First-principles data

[r2SCAN + spin-orbit coupling] CsAuBr2F [I4/mmm, tetragonal]: spin splitting of the valence band = 0.00 meV, coefficient α of the SOC-induced valence-band spin splitting = 0.00 eV Å, spin-splitting energy ΔE (CB) = 0.00 meV, CB spin-splitting coefficient α = 0.00 eV Å
[HSE06+D3] Al2Mo3O12 [P2_1/c, monoclinic] (remark: D3 may have made this false): calculated band gap = 5.50 eV
[r2SCAN] TaNi4Rh [F-43m]: shortest Ni–Ni distance = 2.32 angstrom, nearest-neighbour bond length d(Ni–Rh) = 2.73 angstrom, nearest-neighbour bond length d(Ta–Ni) = 2.74 angstrom
[r2SCAN] Y9Al5S21 [R3, rhombohedral]: K_0 = 66 GPa
[HSE06] C16H8S3 [Pmn21]: calculated band gap = 2.85 eV
[r2SCAN] NaLi2Np2O7 [I4/mmm]: net magnetization = 0.00 μ_B/atom
[HSE06 + spin-orbit coupling] SnGeTe2 [R3m, rhombohedral]: S_undoped(300 K) = -51 μV/K, S_undoped(600 K) = -85 μV/K, S_undoped(900 K) = -94 μV/K
[HSE06 + spin-orbit coupling] In0.25Ga0.75As0.5P0.5/In0.0625Ga0.9375As on GaAs(001): conduction band step from In0.25Ga0.75As0.5P0.5 to In0.0625Ga0.9375As = -0.123 eV, valence band step from In0.0625Ga0.9375As to In0.25Ga0.75As0.5P0.5 = -0.242 eV, calculated energy gap of In0.25Ga0.75As0.5P0.5 = 1.56 eV, calculated energy gap of In0.0625Ga0.9375As = 1.19 eV
[r2SCAN+U] MnRhGeO6 [P42nm]: local magnetic moment on Mn = 2.61 μB, local magnetic moment on Rh = -0.48 μB
[r2SCAN] Mg2Cd2ZnO5 [Cm]: effective mass of electrons = 0.24 m₀
[LAK] Sc3SnC [Pm-3m]: N(E) within ~0.2 eV of E_F = 0.474 states/eV per atom
[r2SCAN+rVV10] SrAl2Cl8 [P2/c, monoclinic]: elastic constant C46 = 0.1 GPa
[r2SCAN+U] BaFe4O7 [P63/m], at 300 K: frequency below which phonons contribute 50% of κ_L = 52 cm-1, frequency below which phonons contribute 90% of κ_L = 226 cm-1
[r2SCAN+rVV10] Ba3InSe4Cl [I4/mcm, tetragonal]: electron occupation of the 5p subshell per barium atom = 6.0, occupied Ba 5p band center relative to the valence band maximum = -12.34 eV, electron occupation of the 5s subshell per indium atom = 1.0, occupied In 5s band center relative to the valence band maximum = -6.00 eV, electron occupation of the 5p subshell per indium atom = 1.7, electron occupation of the 4p subshell per selenium atom = 5.1
[B3LYP] β-Ba2TiO4: calculated band gap = 6.04 eV
[r2SCAN] BaInGe [P3m1, trigonal]: volume = 31.7 A^3/atom